Calculated properties

## BaCa₅Te₆ (space group #12), lithium incorporated on the calcium sublattice, site 2d at 0 0.5 0.5
r²SCAN+rVV10 with HSE06 band edges results
remark: further charges may be stable
E(0/1−) - E_VBM: 0.10 eV
E_CBM - E(0/1−): 2.16 eV

## CsMo₂O₂(PO₄)(P₂O₇) (space group #13)
r²SCAN+U results
V/N: 15 Å3/atom

## ordered Rb₀.₇₅K₀.₂₅Br (space group #65)
r²SCAN+rVV10 results
electron effective mass: 0.39 m0

## KCa(CO₃)F (space group #187), free carriers (electrons)
HSE06+SOC results
Seebeck coefficient α for a doping density of 1e+18/cm³ at 300 K: -429 μV K⁻¹
Seebeck coefficient α for a doping density of 1e+19/cm³ at 300 K: -236 μV K⁻¹
Seebeck coefficient α for a doping density of 1e+20/cm³ at 300 K: -81 μV K⁻¹

## GdO2 (space group C2/m), (110) surface, ending in O over Gd
r2SCAN meta-GGA results
atom-projected moment m of the Gd atoms closest to the surface: 6.81 μ_B

## Sc₈Te (space group #189)
r2SCAN meta-GGA results
resistivity ρa at T = 300 K: 280 micro-ohm cm
c-axis resistivity at 300 K: 44 micro-ohm cm

## CrAsS₃ (space group #62)
r²SCAN+rVV10 results
V/N: 19 Å3/atom

## Ag₂Sb₂S₅ (space group #2)
r2SCAN meta-GGA results
E_hull: 100 meV atom⁻¹
E_coh per atom: 2.98 eV per atom
theoretical density: 4.64 g/cc
DFT+SOC formation energy: -0.128 eV per atom

## NASICON-type RbSn₂(PO₄)₃, carbon incorporated on the oxygen sublattice, site 18f at 0.04 0.22 0.2, in the growth that favours it most
r²SCAN with HSE06 band edges results
formation energy at the VBM for charge state +1: 2.71 eV
formation energy at the VBM for charge state -1: 8.41 eV
formation energy at the VBM for charge state -2: 13.24 eV

## ordered ZnSiAs₁.₅P₀.₅ (space group #5), aluminum incorporated on the silicon sublattice, in the growth that favours it most
r²SCAN with HSE06 band edges results
formation energy for EF in the middle of the band gap: -0.14 eV

## KCrSnS₄ (space group #6)
r²SCAN shifted to the HSE06 gap results
long-wavelength refractive index: 2.40
ion-clamped dielectric constant: 5.77
index of refraction n for 589 nm light: 2.61
double refraction at long wavelengths: 0.293
double refraction for 589 nm light: 0.432
threshold energy for direct absorption of 1 per micrometer: 2.64 eV

## Ag2HgSiTe4 (space group Pmn21)
AMSET without the carriers' screening of phonons (r²SCAN's bands fitted to HSE06's, with spin-orbit coupling) results
p-type carrier mobility at 600 K computed with AMSET: 25 cm² V⁻¹ s⁻¹
AMSET-calculated p-type power factor maximized over carrier concentration at 600 K: 6.4 μW/(cm K²)
thermoelectric power from AMSET for 10¹⁹ holes/cm³ at 600 K: 299 μV K⁻¹
peak p-type ZT at 600 K with an assumed lattice thermal conductivity: 0.26
hole mobility μh at 600 K along the second-highest-mobility axis (AMSET): 15 cm² V⁻¹ s⁻¹
hole POP scattering rate at 600 K (undoped crystal): 136.3 per ps